Simulation summary

Calculations on TaNb [Pmm2] with WC (remark: doubtful: it includes the strain energy of another functional's geometry) yield an energy difference ΔE with respect to the Fd$\bar{3}$m ordered configuration of -1.050 meV per atom.